Compound, Symmetry, Method, Result
theta-Ni2Si, "P63/mmc, #194", rev-vdW-DF2, volume of the conventional unit cell 65.25 Å³; number of formula units Z 2
Co1 Pt2 W1, "Cmcm, #63", EAM (force field), volume of the conventional unit cell 234.3 Å³; number of formula units Z 4
ScTe2, P-3m1, r²SCAN+rVV10, volume of the conventional unit cell (Z = 1) 90.63 Å³
Ge1 Mg2 Y1, "P4/mmm, #123", r2SCAN, volume of the conventional unit cell 86.88 Å³; number of atoms in the cell 4; volume per atom 21.72 Å³
CdSb2O6, P-31m, r2SCAN, volume of the conventional unit cell 115.6 Å³; number of formula units Z 1; volume per atom 12.85 Å³
ThMg, Pm-3m, r2SCAN, volume of the conventional unit cell (2 atoms) 57.06 Å³
Bi2 O6 Pb1 Zn1, "R3, #146", PBEsol, "volume of the conventional unit cell (hexagonal axes, 30 atoms) 422.0 Å³"
Mn2 Mo1 Si1, "C2/m, #12", HSEsol, volume of the conventional unit cell 91.72 Å³; number of formula units Z 2
Ag1 Ni2 Pt2 Ru3, "Pmm2, #25", PET-OMat-S (machine-learned potential), volume of the conventional unit cell (Z = 1) 111.8 Å³; volume per atom 13.97 Å³
O9 Sb2 Si3, "P63/m, #176", r²SCAN+rVV10, volume of the conventional unit cell (28 atoms) 374.9 Å³
Co4 Ga7 Y3, "Immm, #71", r2SCAN, volume of the conventional unit cell (Z = 2) 462.0 Å³; volume per atom 16.50 Å³
Ca4 O5 Sr1, "R-3m, #166", r²SCAN+U, volume of the conventional unit cell (hexagonal axes) 432.9 Å³; number of formula units Z 3; volume per atom 14.43 Å³
Ta1 Te6 Zr1, "P21/m, #11", r²SCAN+rVV10, volume of the conventional unit cell (16 atoms) 453.4 Å³
Sb2 Si1 Te4, "R-3m, #166", r²SCAN+rVV10, "volume of the conventional unit cell (hexagonal axes, 21 atoms) 639.2 Å³"
Au1 Ba1 In2, "Cmcm, #63", r2SCAN, volume of the conventional unit cell (16 atoms) 459.5 Å³
Ac3 Fe4 La1 O12, "Pmc21, #26", r²SCAN+U, volume of the conventional unit cell 503.6 Å³; number of atoms in the cell 40
In1 Ti3, "Fmmm, #69", WC, volume of the conventional unit cell 279.1 Å³; number of atoms in the cell 16
C3 Si2, "I-4m2, #119", LAK, volume of the conventional unit cell (20 atoms) 189.8 Å³
MgSnZn2O4, P-42m, MACE-MPA-0+D3(BJ) (machine-learned potential), volume of the conventional unit cell 109.2 Å³; number of formula units Z 1
La3 O1 Si2, "P-1, #2", r²SCAN+rVV10, volume of the conventional unit cell 302.9 Å³; number of formula units Z 2
MnPd2O6, P-31m, r²SCAN+rVV10, volume of the conventional unit cell (9 atoms) 98.56 Å³; volume per atom 10.95 Å³
S3 Te1 Zn4, "R3m, #160", vdW-DF2, volume of the conventional unit cell (hexagonal axes) 579.7 Å³; number of atoms in the cell 24
F5 Ge1 V1, "C2/c, #15", r²SCAN+U, volume of the conventional unit cell 394.5 Å³; number of atoms in the cell 28; volume per atom 14.09 Å³
As2 Cd1 Sn1, "R-3m, #166", PBEsol, volume of the conventional unit cell (hexagonal axes) 268.0 Å³; number of formula units Z 3; volume per atom 22.33 Å³
Ga1 O3 Sc1, "P63/mmc, #194", r2SCAN, volume of the conventional unit cell 109.9 Å³; number of formula units Z 2
Cs1 S12 Se4 Zr18, "Cmm2, #35", r2SCAN, volume of the conventional unit cell 1451 Å³; number of atoms in the cell 70
CaPt2O4, I41/a, r2SCAN, volume of the conventional unit cell (Z = 4) 346.6 Å³
As16 Be7 Mg1 Sn8, "I-4, #82", r²SCANh, volume of the conventional unit cell (64 atoms) 1453 Å³
α-KHF2, "I4/mcm, #140", r2SCAN, volume of the conventional unit cell (16 atoms) 212.0 Å³
Cd2 Mg1 S2 Se1, "Imm2, #44", PBE, volume of the conventional unit cell (12 atoms) 315.1 Å³
Al1 F6 Ir1, "R-3, #148", vdW-DF3-opt1, volume of the conventional unit cell (hexagonal axes) 265.7 Å³; number of atoms in the cell 24
Li1 N1 Zn1, "F-43m, #216", vdW-DF-C09, volume of the conventional unit cell 115.9 Å³; number of atoms in the cell 12